{"formula": "RbAg3S2", "sg": "C2/m", "xc": "AM05", "hole eff. mass (directional harmonic avg.) [mₑ]": 0.776}
{"formula": "Ca2Mg2AsSe2Cl", "sg": "Imm2", "xc": "WC", "hole eff. mass (directional harmonic avg.) [mₑ]": 0.595}
{"formula": "C8H6Br2N2", "sg": "Pca21", "xc": "r2SCAN+rVV10", "hole eff. mass (directional harmonic avg.) [mₑ]": 1.615}
{"formula": "CaInAlSe4", "sg": "I-4", "case": "+1% biaxial strain in the (100) plane", "xc": "PBEsol", "remark": "doubtful", "hole eff. mass (directional harmonic avg.) [mₑ]": 1.126}
{"formula": "Sr4Se2BrCl3", "sg": "Cm", "xc": "optB88-vdW", "remark": "doubtful", "hole eff. mass (directional harmonic avg.) [mₑ]": 0.972}
{"formula": "CdSbP", "sg": "C2", "xc": "LMBJ", "hole eff. mass (directional harmonic avg.) [mₑ]": 0.217}
{"formula": "Mg4TeSe3", "sg": "P-43m", "xc": "r2SCAN", "hole eff. mass (directional harmonic avg.) [mₑ]": 0.535, "arithmetic mean of the Voigt and Reuss shear moduli [GPa]": 16.83, "VRH-averaged elastic modulus E [GPa]": 45.07, "maximum zone-centre vibrational frequency of the computational cell [cm-1]": 319.1, "ΔE_mix vs. F-43m MgTe and F-43m MgSe [meV atom⁻¹]": 17.70, "νH": 0.339}
{"formula": "Fr3Cs3H2F4", "sg": "C2/m", "xc": "PBEsol", "hole eff. mass (directional harmonic avg.) [mₑ]": 6.934, "arithmetic mean of the Voigt and Reuss shear moduli [GPa]": 9.31, "VRH-averaged elastic modulus E [GPa]": 23.90, "maximum zone-centre vibrational frequency of the computational cell [cm-1]": 672.2, "ΔE_mix vs. P-3m1 Fr3HF2 and P-3m1 Cs3HF2 [meV atom⁻¹]": 1.291, "νH": 0.283}
{"formula": "BaSr2TeSeS", "sg": "P1", "case": "1 + 1 superlattice", "xc": "HSE06", "hole eff. mass (directional harmonic avg.) [mₑ]": 0.499}
{"formula": "CO2", "sg": "P4_2/mnm", "case": "at 4 GPa", "xc": "rVV10", "remark": "doubtful: two programs disagree under rVV10", "hole eff. mass (directional harmonic avg.) [mₑ]": 2.129}
{"formula": "CdZn2Te3", "sg": "C2221", "xc": "PBEsol", "hole eff. mass (directional harmonic avg.) [mₑ]": 0.170, "arithmetic mean of the Voigt and Reuss shear moduli [GPa]": 20.03, "VRH-averaged elastic modulus E [GPa]": 52.61, "νH": 0.313, "longitudinal acoustic velocity (polycrystalline average) [km s⁻¹]": 3.563}
{"formula": "Cd5S4Se", "sg": "R3m", "case": "-1% biaxial strain in the (0001) plane", "xc": "PBEsol", "hole eff. mass (directional harmonic avg.) [mₑ]": 0.293, "strain-induced change in total energy [meV atom⁻¹]": 1.814, "⟨σ∥⟩ (tension positive) [GPa]": -0.974}